Computed values

MACE-MPA-0 (machine-learned potential) predicts that IrNiGe2Si2 (space group R-3m, rhombohedral) has a formation energy per atom of -0.26 eV/atom.
r2SCAN+rVV10 predicts that Sn2SbSe (space group P4/mmm, tetragonal) has a formation energy per atom of -0.20 eV/atom.